With DFT-r2SCAN, we obtain for ScTaAl (No. 129) a PDOS(EF) of scandium 3d orbitals per eV per atom of Sc of 0.61, a PDOS(EF) of tantalum 5d orbitals per eV per atom of Ta of 0.56 and a PDOS(EF) of aluminum 3p orbitals per eV per atom of Al of 0.25. With r2SCAN+U, we obtain for Ag₂NiCl₄ (No. 65) an electron mass parallel to the c-axis of 2.1 m0 and an electron m* (∥ a) of 21 m0. With r2SCAN+D4, we obtain for RbCuZrSe₃ (No. 63) a ΔHf of -1.31 eV per atom. Calculations on Ir3Te4S2 (C2/m) with DFT-r2SCAN yield a T_vis of a 10 nm film of 26 %, a bandwidth of hyperbolic dispersion of 0.12 eV and an interband ε2 averaged over 800–2500 nm of 13. With r2SCANh, we obtain for KLiO₂ (No. 67) an atomic volume of 12.4 A^3/atom. Calculations on R3̄ CaPtF₆(101̄1) on P4₃2₁2 ZnP₂(001) with r2SCAN+rVV10 yield an interfacial work of separation of 0.643 J/m², a shortest interatomic distance across the interface of 2.00 angstrom and an interface dipole potential step ΔV of 0.563 eV. With DFT-PBEsol, we obtain for Ba2PdGa (R3m) (remark: without LO-TO splitting) a top zone-centre optical mode of 171 1/cm. Calculations on C₈H₁₄Cl₄CuN₄S₂ (No. 2) with r2SCAN+rVV10 shifted to the HSE06 gap yield a RI at 589 nm (vibration direction 60° from b) of 1.71, a refractive index at 589 nm for light polarized at 22° to a of 1.87 and a RI at 589 nm (vibration direction 34° from b) of 1.87.